First-principles data

Task: estimate the r²SCAN result for CaPtInSn (C2/m).
Answer: worst-axis resistivity scaling figure of merit ρ0 × λ 27.4 ×10⁻¹⁶ Ω m²

Q: What does r²SCAN+rVV10 give for La₂YTe₃ (Immm)?
A: The worst-axis resistivity scaling figure of merit ρ0 × λ is 18.0 ×10⁻¹⁶ Ω m².

Q: What does r²SCAN give for Mn3Fe (Cmcm)?
A: The worst-axis resistivity scaling figure of merit ρ0 × λ is 24.1 ×10⁻¹⁶ Ω m² and the transport spin polarization Pt is 42 %.

Q: What does r²SCAN give for YScMg14 (P4/mmm)?
A: The worst-axis resistivity scaling figure of merit ρ0 × λ is 18.9 ×10⁻¹⁶ Ω m².

Q: What does r²SCAN give for Sr2Zn2Sn3 (Cmcm)?
A: The worst-axis resistivity scaling figure of merit ρ0 × λ is 61.9 ×10⁻¹⁶ Ω m².

Q: What does r²SCAN give for LiGe (I41/a)?
A: The worst-axis resistivity scaling figure of merit ρ0 × λ is 178 ×10⁻¹⁶ Ω m².

Task: estimate the r²SCAN result for Pd₂ZnSi₂ (C2/m).
Answer: worst-axis resistivity scaling figure of merit ρ0 × λ 17.2 ×10⁻¹⁶ Ω m²

Task: estimate the r²SCAN result for VFePt₃ (C2/c).
Answer: worst-axis resistivity scaling figure of merit ρ0 × λ 15.9 ×10⁻¹⁶ Ω m² and transport spin polarization Pt 2 %